DFT results

BiInNb$_6$ (Pm$\bar{3}$, #200)
functional: MACE-MPA-0 (machine-learned potential)
lowest optical phonon at the zone centre (negative if imaginary): 78.55 cm⁻¹

Li4AlAsO6 (C2)
functional: HSE06
theoretical band gap: 6.17 eV

Co2FeSnO6 (R3)
functional: r2SCAN+U
elastic constant (C11): 333 GPa
elastic constant (C12): 158 GPa
elastic constant (C13): 133 GPa
elastic constant (C33): 290 GPa
elastic constant (C44): 91.8 GPa
elastic constant (C14): 5.3 GPa

AuTi$_3$Sb$_5$ (P4/mbm, #127)
functional: r2SCAN+rVV10
formation energy: -0.33 eV/atom

GaGeTe(0001) covered by Sn(110)
functional: r2SCAN+rVV10
remark: this method failed a lab check: work of separation
work of separation: 0.29 J/m²

largely disordered Hf$_3$Ir gate on amorphous ZrO$_2$, with 2 interfacial O atoms per nm²
functional: r2SCAN
remark: a learned potential made the glass
work function of the parted electrode: 3.893 eV
unrelaxed work of separation: 4.643 J/m²

MgBa$_2$Cl$_6$ (P$\bar{6}$2m, #189)
functional: LDA
theoretical band gap: 3.33 eV

AlRu$_5$Y$_2$Si$_2$ (P4/mbm, #127)
functional: r2SCAN
theoretical band gap: 0.00 eV

SiSe$_2$(010) covered by AuSn(10$\bar{1}$0), lattice match 3
functional: r2SCAN+rVV10
shortest distance across: 3.10 Å
interface dipole: 0.286 eV

CoZn$_5$Ti$_6$N$_2$ (Imma, #74), well-separated dopants
functional: vdW-DF3-opt2
remark: doubtful: it includes the strain energy of another functional's geometry
interaction energy of the pair (negative for attraction): -0.026 eV

Zn$_2$La$_3$Si$_3$ (Cmcm, #63)
functional: r2SCAN
colour CIELAB (L*): 74
colour CIELAB (a*): 0.00
colour CIELAB (b*): 2
colour CIELAB (C*): 2

In$_2$BP$_3$ (I$\bar{4}$m2, #119), -0.5% biaxial strain parallel to (001)
functional: PBEsol
energy relative to the unstrained cell: 0.456 meV/atom
mean in-plane stress, positive in tension: -0.645 GPa

HgCd$_4$Se$_2$Te$_3$ (Imm2, #44)
functional: r2SCAN
lowest optical phonon at the zone centre (negative if imaginary): 19.80 cm⁻¹

TiScSbO$_6$ (P$\bar{3}$1c, #163)
functional: r2SCAN
rms displacement along one axis at 298 K (Sc): 0.070 Å
rms displacement along one axis at 298 K (Ti): 0.069 Å
rms displacement along one axis at 298 K (Sb): 0.058 Å
rms displacement along one axis at 298 K (O): 0.072 Å

Cu$_2$O (copper(I) oxide) (Pn$\bar{3}$m, #224), Na on the Cu site neighboring Mg on the Cu site
functional: r2SCAN
binding energy (positive if they attract) (Mg_Cu(+1) + Na_Cu(0) → Mg_Cu–Na_Cu(+1)): 0.56 eV

CrAsSe (P2$_1$3, #198), temp. 300 K
functional: r2SCAN
median free path (heat carriers): 120 nm
median speed (heat carriers): 2.8 km/s
median lifetime (heat carriers): 39 ps